WC run on HfO8Si2Zr (No. 111) finished: cell volume V (12 atoms) = 119.7 Å³
r²SCAN run on AsIn4NP2 (No. 8) finished: conventional cell volume = 374.7 Å³, number of formula units Z = 2
GGA-PBEsol run on CrRh2 (No. 141) finished: conventional cell volume (24 atoms) = 311.2 Å³
SevenNet-0 (machine-learned potential) run on As3B4InN2 (No. 160) finished: cell volume V (hexagonal axes, 30 atoms) = 400.8 Å³
GGA-PBEsol run on 3C-SiC (F-43m) finished: unit cell volume = 82.83 Å³, number of atoms in the cell = 8
GGA-PBE run on zinc-blende indium monoantimonide finished: volume of the unit cell (Z = 4) = 288.7 Å³
PET-OMat-S (machine-learned potential) run on AuCu3Li4 (No. 25) finished: unit cell volume (8 atoms) = 113.7 Å³, volume per atom = 14.21 Å³
MACE-MPA-0 (machine-learned potential) run on CuRh (No. 65) finished: volume of the conventional unit cell (Z = 2) = 53.99 Å³